NbWS₂Se₂ (P6̄m2, #187) by PBE+D3(BJ) => cell volume 115.3 Å³, number of atoms in the cell 6, volume per atom 19.22 Å³
NbTi₂Mo₃ (Amm2, #38) by PET-OMAD-S (machine-learned potential) => cell volume (Z = 2) 188.3 Å³
MoTaSe2Te2 (P3m1) by r²SCAN+D3(BJ) => cell volume (Z = 1) 142.2 Å³
BaAg₃ (Pmma, #51) by r²SCAN+rVV10 => cell volume 203.2 Å³, number of atoms in the cell 8
PrAu₂Si₂ (I4/mmm, #139) by GGA-PBEsol => cell volume 185.1 Å³, number of atoms in the cell 10
CrTa2O6 (P21/c) by r²SCAN+U => cell volume (Z = 2) 209.2 Å³
NaCaLuF6 (P3) by r²SCAN => cell volume 106.6 Å³, number of formula units Z 1
AgIn (P6̄m2, #187) by GGA-PBE => cell volume (Z = 1) 42.81 Å³
α-Fe by GGA-PBEsol => cell volume (2 atoms) 21.62 Å³
Ba₂HgWO₆ (R3̄, #148) by HSEsol => cell volume (hexagonal axes) 436.8 Å³, number of atoms in the cell 30
TiWCo₄ (Pmma, #51) by PET-OMat-S (machine-learned potential) => cell volume (12 atoms) 145.2 Å³
Os₂HfSi (Fm3̄m, #225) by r²SCAN => cell volume 237.3 Å³, number of formula units Z 4
AgLaY (Cmcm) by GGA-PBEsol => cell volume (Z = 4) 322.4 Å³
cubic Sr₂NiWO₆ (Fm3̄m, #225) by r²SCAN+U => cell volume (Z = 4) 492.8 Å³
PbBiO (P2₁/m, #11) by rev-vdW-DF2 => cell volume (Z = 4) 338.8 Å³
VBeGe (Pnma, #62) by GGA-PBE => cell volume (12 atoms) 145.1 Å³
Co₂₁NiPt₂ (Immm, #71) by GGA-PBEsol => cell volume 522.4 Å³, number of atoms in the cell 48
CuHgTeI (Pmma, #51) by HSE06+D3 => cell volume 478.6 Å³, number of atoms in the cell 16, volume per atom 29.91 Å³
BaCa₃Mn₄F₁₆ (Cm, #8) by PBE+U => cell volume 727.2 Å³, number of formula units Z 2
Ga3Al2Ge3Te4 (Pmn21) by r²SCAN+rVV10 => cell volume (24 atoms) 664.6 Å³
CrZr7(P2O7)8 (P-1) by PBE0 => cell volume 1164 Å³, number of formula units Z 1, volume per atom 14.55 Å³
TiZrO4 (Cmmm) by DFT-LDA => cell volume (12 atoms) 134.4 Å³
SrZnNBr (R-3m) by GGA-PBEsol => cell volume (hexagonal axes, 24 atoms) 438.5 Å³
FrCs₃Br₄ (Cmmm, #65) by HSE => cell volume 807.2 Å³, number of formula units Z 2
Au2AsPO8 (C2) by r²SCAN => cell volume 353.5 Å³, number of atoms in the cell 24, volume per atom 14.73 Å³
KMn₂S₂ (I4/mmm, #139) by r²SCAN => cell volume (Z = 2) 181.0 Å³
La₃NiN₃ (P4/mmm, #123) by HSE => cell volume 122.1 Å³, number of atoms in the cell 7
KNa₂P (Pmmn, #59) by HSE => cell volume 224.7 Å³, number of formula units Z 2
ZrS₂ (C2/m, #12) by PET-OMat-S+D3(BJ) (machine-learned potential) => cell volume 395.7 Å³, number of formula units Z 6
Ni₂PdCuSn₄ (P3̄m1, #164) by GGA-PBEsol => cell volume 142.5 Å³, number of formula units Z 1, volume per atom 17.81 Å³
ZnCd₅Se₆ (P31m, #157) by GGA-PBEsol => cell volume (12 atoms) 324.9 Å³
GaAlAs₂ (Ima2, #46) by GGA-PBEsol => cell volume (32 atoms) 736.0 Å³, volume per atom 23.00 Å³